{"formula": "MnCo3", "sg": "Fm-3m", "xc": "r²SCAN", "unit-cell volume [Å³]": 184.2, "number of atoms in the cell": 16, "volume per atom [Å³]": 11.51}
{"formula": "Ag7Hg(AsO4)(SO4)Te2", "sg": "P2_1", "xc": "r²SCAN", "unit-cell volume [Å³]": 676.0, "number of atoms in the cell": 40}
{"formula": "Ru3Pd", "sg": "Pmmn", "xc": "r²SCAN", "unit-cell volume [Å³]": 110.6, "number of formula units Z": 2, "volume per atom [Å³]": 13.83}
{"formula": "cubic Lu2Ge2O7", "xc": "PBEsol", "unit-cell volume (Z = 8) [Å³]": 946.0}